MnV(P2O7)2 (P1); r2SCAN+U; quadrupole coupling size (V): 1.76 MHz; highest NQR line (V): 0.360 MHz
Sn₂CuNi (P3̄m1, trigonal); r²SCAN; width of hyperbolic range: 0.00 eV; mean interband ε2 from 800 to 2500 nm: 30
Al₅As₄Sb (R3m, rhombohedral); GGA-PBEsol; mean electron mass: 0.32 m_e
NbTi₂ZrN₄ (P4mm, tetragonal), substitutional tin on the titanium site (Sn_Ti) (site 1 of 2), 1 out of 8; r²SCAN; lattice constant a: 3.129 Å; lattice constant c: 8.764 Å; mean distance from the doped site to its 6 nearest neighbours: 2.186 Å; change in volume per atom: 1.886 %
TiGeO₄ (Cm, monoclinic), neutral interstitial titanium (Tiᵢ), 36-atom cell, μi = μi(pure element); SevenNet-0 (machine-learned potential); defect formation energy: -1.08 eV
Ba₃Se₄I₂ (C2/c, monoclinic); r2SCAN+SOC; r2SCAN gap with the coupling: 1.90 eV
LaCoAl4Si2 (P4/mmm); r²SCAN; electrons per atom (filled shells, La 5d): 2.3; band centre from the Fermi level (filled shells, La 5d): -3.27 eV; electrons per atom (filled shells, La 4f): 0.3; band centre from the Fermi level (filled shells, La 4f): -1.53 eV; electrons per atom (filled shells, Co 3d): 8.1; band centre from the Fermi level (filled shells, Co 3d): -1.79 eV
CdBeGe₂P₄ (I4̄, tetragonal); r²SCAN; mean longitudinal polar phonon: 46 meV